DFT results

Q: What does DFT (PBE) give for tetragonal Br6In2Zr (space group P4/mnc)?
A: The net magnetisation per formula unit is 0.00 μB.

Q: What does DFT-LDA give for Ti4Cd3Hg (space group I4/mmm)?
A: The net magnetisation per formula unit is 0.00 μB.